Computed values

Formula & Symmetry & Functional & Self-consistent anisotropy constant K in r2SCAN [MJ/m³] & Self-consistent anisotropy energy per magnetic atom in r2SCAN [meV] \\
\hline
Ta$_2$MnB$_4$ & No. 71 & r²SCAN with spin-orbit coupling, self-consistent & 2.75 & 1.200 \\